Simulation summary

Pt5Ge [C2/m, #12] by DFT-r2SCAN -> electrons per atom (filled shells, Pt 5d) 9.0, band centre from the Fermi level (filled shells, Pt 5d) -3.37 eV, electrons per atom (filled shells, Ge 4s) 1.5, band centre from the Fermi level (filled shells, Ge 4s) -9.49 eV, electrons per atom (filled shells, Ge 4p) 2.6, band centre from the Fermi level (filled shells, Ge 4p) -5.27 eV
SnRuS [P21/c] by DFT-r2SCAN -> states at Fermi level with spin-orbit coupling 0.42 per eV per atom
MnTi2Se2S2 [C2/m, #12] by DFT-r2SCAN -> calculated whole band gap of the insulating spin 0.21 eV
SbAs9Cl26 [P-1, #2] by rev-vdW-DF2 -> calculated band gap 1.46 eV
SrSi on top of Si(100), with segregated In by r²SCAN with HSE06 band edges (remark: this method failed its lab check) -> electron barrier 0.36 eV, hole barrier 0.76 eV
Sr3RhTi2O9 [P-3m1] by DFT-HSE06 -> sizes of the largest moments within atomic spheres (Rh) 0.56 μB
MgCN2 [R-3m], Cu on Mg's site by r²SCAN with HSE06 band edges -> emission width at 300 K (electron capture at charge 0) 0.65 eV
Y5Sb4S [R-3m, #166] by DFT-r2SCAN -> energy of formation -1.54 eV/atom
Cd2Pb3S3Se2 [R-3m, #166] by MACE-MPA-0 (machine-learned potential) -> energy of formation -0.52 eV/atom
InAlCl6, Se atom occupying a Cl lattice site in a sheet, substituted fraction x = 1/24 by r²SCAN+D3(BJ)-ATM -> net spin moment of the cell 1 μB, largest spin moment on one atom 0.639 μB
ZrSe4 [C2/c, #15] by r²SCAN+rVV10 -> density 4.99 g/cm³, energy above competing phases 87 meV/atom, cohesive energy 4.27 eV/atom
AgHgS [C2/m, #12] by DFT-HSE06 -> calculated least direct gap 1.90 eV, calculated band gap with spin-orbit coupling 1.64 eV, calculated least direct gap with spin-orbit coupling 1.89 eV
Na3LuI6 [C2, #5] by r²SCAN+rVV10 -> nearest neighbours (Lu–I) 2.98 Å, nearest neighbours (Na–I) 3.14 Å
Rh2MoGa [P4/mmm, #123] by DFT-r2SCAN -> states at the Fermi level 0.39 per eV per atom
Rb2PtC2 [P-3m1, #164] by r²SCAN shifted to the HSE06 gap -> refractive index at long wavelengths 2.49, electronic permittivity 6.20, birefringence at long wavelengths 1.407, birefringence at 589 nm 2.986, onset of direct absorption at 1 per μm 1.79 eV, calculated onset above band gap 0.00 eV
GeSb2Te4 [R-3m, #166] by DFT-HSE06 -> calculated layer band gap 1.05 eV